Within r2SCAN+rVV10, the orthorhombic Ni2Si (100)/orthorhombic LiB3O5 (100) interface is found to have a shortest distance across the interface of 1.98 angstrom and a dipole potential step across the interface of 0.30 eV. the cubic LaSe (100)/orthorhombic LaOS (201) interface, fit 3 was studied in r2SCAN+rVV10, where its shortest distance across the interface equals 2.19 angstrom and its dipole potential step across the interface equals -0.345 eV. Within r2SCAN+rVV10, the hexagonal Ru (10-10)/hexagonal CrSi2 (10-10) interface is found to have a shortest distance across the interface of 2.26 angstrom. Within r2SCAN+rVV10, the cubic Si (111)/rhombohedral Bi2Te3 (0001) interface is found to have a shortest distance across the interface of 2.74 angstrom. Within r2SCAN+rVV10, the hexagonal WC (10-10)/monoclinic ZrO2 (110) interface is found to have a shortest distance across the interface of 1.43 angstrom and a dipole potential step across the interface of 1.59 eV. the hexagonal Cd (0001)/cubic ScPtSb (110) interface was studied in r2SCAN+rVV10, where its shortest distance across the interface equals 2.85 angstrom and its dipole potential step across the interface equals -0.21 eV. Within r2SCAN+rVV10, the cubic Cu (111)/rhombohedral InF3 (0001) interface is found to have a shortest distance across the interface of 2.05 angstrom and a dipole potential step across the interface of -1.06 eV. the cubic YRh2 (110)/orthorhombic Na2PtO2 (011) interface was studied in r2SCAN+rVV10, where its shortest distance across the interface equals 2.16 angstrom and its dipole potential step across the interface equals 2.77 eV. Within r2SCAN+rVV10, the hexagonal C (0001)/SiC (110) (F-43m) interface is found to have a shortest distance across the interface of 3.30 angstrom and a dipole potential step across the interface of -0.76 eV. Within r2SCAN+rVV10, the orthorhombic ZrGe (001)/hexagonal MoTe2 (0001) interface is found to have a shortest distance across the interface of 3.02 angstrom and a dipole potential step across the interface of -0.299 eV. the cubic VN (100)/monoclinic ZrS3 (001) interface was studied in r2SCAN+rVV10, where its shortest distance across the interface equals 2.73 angstrom and its dipole potential step across the interface equals -0.990 eV. Within r2SCAN+rVV10, the orthorhombic FeB (001)/tetragonal ZnGeAs2 (100) interface is found to have a shortest distance across the interface of 2.07 angstrom and a dipole potential step across the interface of 0.727 eV. C2/m CuAl(001) on P-4m2 InGaP2(100) [zincblende (110)] was studied in r2SCAN+rVV10, where its shortest distance across the interface equals 2.27 angstrom and its dipole potential step across the interface equals 0.02 eV. Fm-3m Al(111) on Pnma BaBr2(001) was studied in r2SCAN+rVV10, where its shortest distance across the interface equals 2.73 angstrom and its dipole potential step across the interface equals 0.461 eV. the orthorhombic PtSi (100)/orthorhombic Sb2S3 (100) interface was studied in r2SCAN+rVV10, where its shortest distance across the interface equals 2.08 angstrom and its dipole potential step across the interface equals 0.05 eV. the tetragonal RuO2 (110)/tetragonal ZrSiO4 (100) interface was studied in r2SCAN+rVV10, where its shortest distance across the interface equals 2.18 angstrom and its dipole potential step across the interface equals -0.28 eV.